crystal; symmetry; functional; result
rhombohedral AlAu4CaMg2; R-3m, No. 166; DFT (r2SCAN); "unscreened plasma energy of free electrons 6.04 eV; least unscreened plasma energy over polarisations 5.65 eV; plasmonic quality −ε1/ε2 at 633 nm 0.76; sunlight absorbed by an opaque piece 26 %; daylight through a 10 nm film 23 %"
tetragonal NdPtSi; I4_1md, No. 109; DFT (r2SCAN); "unscreened plasma energy of free electrons 3.60 eV; least unscreened plasma energy over polarisations 3.43 eV; lowest plasmon 14.52 eV; plasmonic quality −ε1/ε2 at 633 nm 0.31; sunlight absorbed by an opaque piece 45 %; daylight through a 10 nm film 43 %"
rhombohedral Ga2MgPd4Y; R-3m, No. 166; DFT (r2SCAN); "unscreened plasma energy of free electrons 6.15 eV; least unscreened plasma energy over polarisations 5.43 eV; lowest plasmon 13.00 eV; plasmonic quality −ε1/ε2 at 633 nm 1.4; sunlight absorbed by an opaque piece 31 %; daylight through a 10 nm film 51 %"
orthorhombic As2CaLaRh2; Imm2, No. 44; DFT (r2SCAN); "unscreened plasma energy of free electrons 3.14 eV; least unscreened plasma energy over polarisations 2.74 eV; lowest plasmon 13.43 eV; sunlight absorbed by an opaque piece 47 %; daylight through a 10 nm film 30 %; width of hyperbolic range 0.00 eV"
BaIrCuGa; R3m; DFT (r2SCAN); "unscreened plasma energy of free electrons 4.34 eV; least unscreened plasma energy over polarisations 2.23 eV; lowest plasmon 11.15 eV; plasmonic quality −ε1/ε2 at 633 nm 0.24; sunlight absorbed by an opaque piece 44 %; daylight through a 10 nm film 35 %"
orthorhombic CaGa6Mg; Pmm2, No. 25; DFT (r2SCAN); "unscreened plasma energy of free electrons 5.85 eV; least unscreened plasma energy over polarisations 3.86 eV; lowest plasmon 13.27 eV; plasmonic quality −ε1/ε2 at 633 nm 0.32; sunlight absorbed by an opaque piece 29 %; daylight through a 10 nm film 13 %"
tetragonal Au2In2Mg5Pd; P4/mbm, No. 127; DFT (r2SCAN); "unscreened plasma energy of free electrons 5.88 eV; lowest plasmon 9.98 eV; plasmonic quality −ε1/ε2 at 633 nm 1.7; sunlight absorbed by an opaque piece 17 %; daylight through a 10 nm film 23 %; width of hyperbolic range 0.00 eV"
Ca2Ni5Zn12; R-3m; DFT (r2SCAN); "unscreened plasma energy of free electrons 3.95 eV; least unscreened plasma energy over polarisations 3.40 eV; lowest plasmon 12.51 eV; plasmonic quality −ε1/ε2 at 633 nm 0.51; sunlight absorbed by an opaque piece 33 %; daylight through a 10 nm film 29 %"